{"formula": "Ca4Pd3", "sg": "P6/mmm", "xc": "r2SCAN meta-GGA", "unit cell volume (7 atoms) [Å³]": 166.0, "volume per atom [Å³]": 23.72}
{"formula": "Sc5Ir4Al", "sg": "P4/mmm", "xc": "r2SCAN meta-GGA", "unit cell volume [Å³]": 170.7, "number of atoms in the cell": 10, "volume per atom [Å³]": 17.07}
{"formula": "cubic BaF2", "xc": "DFT (PBEsol)", "unit cell volume (Z = 4) [Å³]": 230.5}
{"formula": "Sr2Zn4AlGaGe2", "sg": "Amm2", "xc": "DFT (PBEsol)", "unit cell volume [Å³]": 393.6, "number of formula units Z": 2}
{"formula": "ZrTi3Co2Si2", "sg": "Pm", "xc": "r2SCAN meta-GGA", "unit cell volume (8 atoms) [Å³]": 120.2, "volume per atom [Å³]": 15.03}
{"formula": "Cr2IrSe5", "sg": "Pnma", "xc": "r2SCAN+rVV10", "unit cell volume [Å³]": 1256, "number of atoms in the cell": 64}
{"formula": "Hg3Zn2SeTe4", "sg": "R3m", "xc": "HSE06 hybrid DFT", "unit cell volume (hexagonal axes) [Å³]": 947.6, "number of formula units Z": 3, "volume per atom [Å³]": 31.59}
{"formula": "AgBi2O2I3", "sg": "P4/nmm", "xc": "r2SCAN+rVV10", "unit cell volume (16 atoms) [Å³]": 414.2}
{"formula": "H3SBr", "sg": "R3m", "xc": "PBEsol+D3", "remark": "doubtful: it relaxed to a cell whose proportions differ from the given one's by over 8%", "unit cell volume (hexagonal axes, Z = 3) [Å³]": 203.3, "volume per atom [Å³]": 13.56}
{"formula": "ordered CsSnCl1.5Br1.5", "sg": "Cm", "xc": "DFT-LDA", "unit cell volume [Å³]": 682.2, "number of atoms in the cell": 20}
{"formula": "Ba2FePdCuZnAs4", "sg": "Pccm", "xc": "r2SCAN meta-GGA", "unit cell volume (Z = 2) [Å³]": 439.0, "volume per atom [Å³]": 21.95}
{"formula": "Cs4GeBr6", "sg": "R-3c", "xc": "r2SCAN+rVV10", "unit cell volume (hexagonal axes) [Å³]": 2653, "number of formula units Z": 6}
{"formula": "MgHfAuZn", "sg": "F-43m", "xc": "HSE06 hybrid DFT", "unit cell volume [Å³]": 288.1, "number of atoms in the cell": 16, "volume per atom [Å³]": 18.01}
{"formula": "Na2SnTeO6", "sg": "R3", "xc": "r2SCAN meta-GGA", "unit cell volume (hexagonal axes, 30 atoms) [Å³]": 390.3, "volume per atom [Å³]": 13.01}
{"formula": "VNiSi", "sg": "P63/mmc", "xc": "PET-OMat-S (machine-learned potential)", "unit cell volume (6 atoms) [Å³]": 72.27}
{"formula": "Li8Ge2TeSe7", "sg": "Pmn21", "xc": "r2SCAN+rVV10", "unit cell volume [Å³]": 830.2, "number of formula units Z": 2}